the study of a defect in HSE06 (with r²SCAN's lattice and size correction) gives F on O's site in CaGa2O4 in Pna21 a defect's donor level by HSE06, below the conduction-band bottom of 0.77 eV, a defect's acceptor level by HSE06, above the valence-band top of 4.16 eV and a defect's deepest level by HSE06, from the nearer band edge of 0.77 eV.

the study of a defect in HSE06 (with r²SCAN+rVV10's lattice and size correction) predicts that a hafnium atom occupying a bismuth lattice site (HfBi) in smirnite (Bi2O5Te) has a defect's donor level by HSE06, below the conduction-band bottom of 0.70 eV, a defect's acceptor level by HSE06, above the valence-band top of 2.60 eV and a defect's deepest level by HSE06, from the nearer band edge of 0.70 eV.

the study of a defect in HSE06 (in r²SCAN's lattice) gives a nickel atom occupying an indium lattice site (NiIn) in AlInN2 in Pmc2_1, orthorhombic a defect's donor level by HSE06, below the conduction-band bottom of 2.46 eV, a defect's acceptor level by HSE06, above the valence-band top of 1.49 eV and a defect's deepest level by HSE06, from the nearer band edge of 1.04 eV.

the study of a defect in HSE06 (with r²SCAN's lattice and size correction) predicts that Si on Bi's site in Bi2O2S in Pnnm has a defect's donor level by HSE06, below the conduction-band bottom of 0.03 eV, a defect's acceptor level by HSE06, above the valence-band top of 1.61 eV and a defect's deepest level by HSE06, from the nearer band edge of 0.36 eV.

the study of a defect in HSE06 (with r²SCAN+rVV10's lattice and size correction) predicts that a titanium atom occupying a cadmium lattice site (TiCd) in As4Cd2SiSn in I-4, tetragonal has a defect's donor level by HSE06, below the conduction-band bottom of 0.27 eV and a defect's deepest level by HSE06, from the nearer band edge of 0.27 eV.

the study of a defect in HSE06 (with r²SCAN+rVV10's lattice and size correction) predicts that a germanium atom occupying a bismuth lattice site (GeBi) in BaBi2O4 in C2/m, monoclinic has a defect's donor level by HSE06, below the conduction-band bottom of 1.31 eV, a defect's acceptor level by HSE06, above the valence-band top of 2.46 eV and a defect's deepest level by HSE06, from the nearer band edge of 1.31 eV.